| compound | space group | system | method | remark | result | experiment |
|---|---|---|---|---|---|---|
| RhSn₄ | No. 166 | - | r2SCAN | - | E_f -0.15 eV per atom | - |
| TiPdGe | No. 189 | - | PBE | - | E_f -0.68 eV per atom | - |
| Na₃Fe₂O₆ | No. 5 | - | r2SCAN | - | theoretical density 3.91 g/cm^3; decomposition energy ΔEd (compound minus competing phases) 82 meV/atom; cohesion energy 4.22 eV per atom | - |
| KPt₃IrO₈ | No. 166 | - | r2SCAN | - | computed E_gap 1.30 eV | - |
| Cs2In3 | I4/mmm | - | r²SCAN+rVV10 | - | net magnetic moment μ 0.00 μB per atom | - |
| WSiC₂ | No. 160 | neutral Si vacancy defect, simulation box of 28 atoms | SCAN | - | DOS within ~0.4 eV of EF 0.342 states/eV per atom | - |
| Os4B5 | P63/mmc | compare: mixture | LDA against the same mixture | - | LDA energy relative to the mixture of competing phases -7 meV/atom | - |
| TiCrC₂ | No. 166 | - | MACE-MPA-0 (machine-learned potential) | without LO-TO splitting | highest Γ-point phonon frequency 614 cm⁻¹ | - |
| PdIn4 | P4/mcc | - | r²SCAN+rVV10 | - | average volume per atom 22.9 Å^3/atom | - |
| NaAg5As | P4/nmm | - | r²SCAN+rVV10 | - | theoretical density 8.04 g/cm^3; decomposition energy ΔEd (compound minus competing phases) 51 meV/atom; cohesion energy 2.96 eV per atom; density of states at the Fermi energy 0.33 per eV per atom | - |
| ordered PbS₀.₅Te₀.₅ | No. 166 | (112̄0) slab, 4.4-Å-thick slab | LDA | doubtful: it includes the strain energy of another functional's geometry | specific surface energy 0.38 J m⁻² | - |
| ordered Cs₀.₅Rb₁.₅O | No. 115 | - | r²SCAN+rVV10 | - | theoretical density 4.44 g/cm^3; decomposition energy ΔEd (compound minus competing phases) 23 meV/atom; cohesion energy 2.61 eV per atom | - |
| Heusler HfCu₂Al | No. 225 | - | PBEsol | - | DOS within ~0.2 eV of EF 0.300 states/eV per atom; Fermi-surface average of vF 7.682 10⁵ m/s; G_Hill 55.07 GPa; Young's modulus (Voigt–Reuss–Hill average) 146.9 GPa; C11 192.6 GPa; C12 123.9 GPa | - |
| InSe | - | free-standing 2D crystal | PBE+D3(BJ) | - | frequency of the lowest Γ-point optical mode (negative values denote imaginary frequencies) 35.81 cm⁻¹ | - |
| Cs₆PtTe₂ | No. 189 | - | r²SCAN+rVV10 | - | lowest optical phonon frequency 28 cm⁻¹; ω_max(Γ) with LO–TO splitting 106 cm⁻¹ | - |
| MnCoRhSi | No. 216 | - | PBE | - | theoretical density 8.21 g/cm^3; decomposition energy ΔEd (compound minus competing phases) 39 meV/atom; cohesion energy 5.26 eV per atom; density of states at the Fermi energy 0.26 per eV per atom | - |
| rock-salt LaS | No. 225 | -0.8% equibiaxial strain in (001) | PBEsol | - | theoretical density 5.887 g/cm^3; mean NN distance 2.880 Å; minimum first-shell coordination distance d_min of S 2.880 Å; largest S–ligand distance in the first coordination shell 2.908 Å; lattice strain perpendicular to the (001) planes 0.163 % | unstrained LaS (Fm-3m): density = 5.75 g/cm³ (293 K) |
| K2AgHgCl6 | P21/c | - | r²SCAN+rVV10 | - | theoretical density 3.74 g/cm^3; decomposition energy ΔEd (compound minus competing phases) 14 meV/atom; cohesion energy 2.74 eV per atom | - |
| rock-salt VC | No. 225 | (001) slab, 16.5-Å-thick slab | WC | - | DOS within ~0.2 eV of EF 0.573 states/eV per atom | - |
| hcp La | P63/mmc | - | PBEsol | doubtful | Fermi-surface average of vF 3.356 10⁵ m/s | - |
| VCo | No. 221 | - | r2SCAN | - | net magnetic moment μ 0.98 μB per atom | - |
| ordered In₀.₅Ga₀.₅P | No. 156 | - | PET-OMAD-S (machine-learned potential) | - | G_Hill 34.54 GPa; Young's modulus (Voigt–Reuss–Hill average) 88.88 GPa; C11 114.9 GPa; C12 49.76 GPa; C13 36.87 GPa; C33 149.2 GPa | - |
| Ca₃NSb | No. 221 | with the lattice vectors of Ca₃NBi | HSE06@PBE | - | computed E_gap 1.35 eV | - |
| Lu₂BiS₃Cl₃ | No. 59 | - | HSE06 | - | computed E_gap 2.57 eV | - |